Task: estimate the r2SCAN result for Al3 Ga3 In1 P7 (R3m).
Answer: unit cell volume (hexagonal axes, 42 atoms) 887.9 Å³ and volume per atom 21.14 Å³

Task: estimate the LDA result for Pb3MgS4 (R-3m).
Answer: unit cell volume (hexagonal axes, Z = 3) 561.3 Å³

Q: What does GFN1-xTB (tight binding) give for Ge1 Ni4 Si3 (Pm) (remark: doubtful: it relaxed to a cell whose proportions differ from the given one's by over 8%)?
A: The unit cell volume is 110.6 Å³, the number of formula units Z is 1 and the volume per atom is 13.83 Å³.

Q: What does r2SCAN+rVV10 give for Ga2 In1 Te3 (C2/m)?
A: The unit cell volume (24 atoms) is 772.1 Å³.

Q: What does LDA give for SnGe3S2Se2 (R3m)?
A: The unit cell volume (hexagonal axes, 24 atoms) is 509.5 Å³.

Q: What does PBE give for HgS (Pa-3)?
A: The unit cell volume is 388.0 Å³, the number of atoms in the cell is 16 and the volume per atom is 24.25 Å³.

Task: estimate the r2SCAN result for As1 K1 Pt1 (P6₃/m).
Answer: unit cell volume 457.9 Å³ and number of atoms in the cell 18

Q: What does PBE give for Ba1 Bi2 Mg2 (P3̄m1)?
A: The unit cell volume is 173.9 Å³ and the number of atoms in the cell is 5.

Q: What does r2SCAN give for Sn2Sb2Se5 (P-3m1)?
A: The unit cell volume (Z = 1) is 250.9 Å³ and the volume per atom is 27.88 Å³.

Q: What does r2SCAN+U give for Ba1 Ce2 K3 O6 (C2/m)?
A: The unit cell volume (24 atoms) is 443.0 Å³.

Task: estimate the r2SCAN+D4 result for TeCl2F2 (P-421m).
Answer: unit cell volume (Z = 2) 227.6 Å³

Q: What does vdW-DF-C09 give for Bi2 Cd4 O1 (I4/mmm)?
A: The unit cell volume (14 atoms) is 319.1 Å³.

Task: estimate the PBE result for Sm3Co7C2 (P63/mmc).
Answer: unit cell volume 316.1 Å³ and number of formula units Z 2

Task: estimate the r2SCAN result for FeB-type YNi.
Answer: unit cell volume (8 atoms) 160.6 Å³ and volume per atom 20.08 Å³

Task: estimate the r2SCAN result for Al4 Mn3 Ni8 Zn1 (P4/mmm).
Answer: unit cell volume 190.7 Å³, number of atoms in the cell 16 and volume per atom 11.92 Å³

Q: What does vdW-DF2 give for Cu3SbSe4 (I-42m)?
A: The unit cell volume (16 atoms) is 414.9 Å³.

Q: What does HSE06 give for P1 Te1 Th1 (P2₁/c)?
A: The unit cell volume (Z = 4) is 319.3 Å³.

Task: estimate the PET-OMat-S (machine-learned potential) result for Cu5 Pd1 (Cmmm).
Answer: unit cell volume 149.4 Å³ and number of atoms in the cell 12

Task: estimate the r2SCAN result for BiScF6 (R-3) (remark: doubtful).
Answer: unit cell volume (hexagonal axes, Z = 3) 470.6 Å³ and volume per atom 19.61 Å³

Q: What does r2SCAN give for Ba2 Li1 O6 Os1 (Fm3̄m)?
A: The unit cell volume (40 atoms) is 531.2 Å³.

Q: What does PET-OMAD-S+D3(BJ) (machine-learned potential) give for AgI (Fm-3m)?
A: The unit cell volume (Z = 4) is 204.3 Å³.

Q: What does r2SCAN-L give for Ag1 Pt2 Ta1 (Pmm2)?
A: The unit cell volume is 65.74 Å³ and the number of formula units Z is 1.

Q: What does r2SCAN+D4 give for S (C2/m)?
A: The unit cell volume is 384.8 Å³, the number of atoms in the cell is 16 and the volume per atom is 24.05 Å³.

Q: What does PBEsol give for Ge1 Hf3 O8 (I4̄2m)?
A: The unit cell volume (Z = 2) is 257.4 Å³.

Task: estimate the r2SCAN+U result for Cr1 Li1 O8 V6 (C2/m).
Answer: unit cell volume 309.1 Å³ and number of formula units Z 2

Task: estimate the MACE-MPA-0+D3(BJ) (machine-learned potential) result for ordered Si₀.₂₅Ge₀.₇₅O₂ (P3m1).
Answer: unit cell volume 241.2 Å³, number of atoms in the cell 12 and volume per atom 20.10 Å³

Task: estimate the rev-vdW-DF2 result for As₂Se₃ (arsenic selenide) (C2).
Answer: unit cell volume 516.4 Å³ and number of atoms in the cell 20

Q: What does r2SCAN give for niccolite (nickel arsenide)?
A: The unit cell volume is 56.32 Å³ and the number of atoms in the cell is 4.

Q: What does r2SCAN give for Cu1 Hf3 O1 (Cmcm)?
A: The unit cell volume (Z = 4) is 315.0 Å³.

Q: What does optB88-vdW give for Ge1 Si3 (Fmm2)?
A: The unit cell volume is 366.7 Å³ and the number of formula units Z is 4.

Q: What does rSCAN give for MgBeSbH (P3m1)?
A: The unit cell volume is 61.87 Å³ and the number of atoms in the cell is 4.

Task: estimate the PET-OMAD-S (machine-learned potential) result for Ag1 Cu4 Pt1 (F4̄3m).
Answer: unit cell volume (24 atoms) 305.6 Å³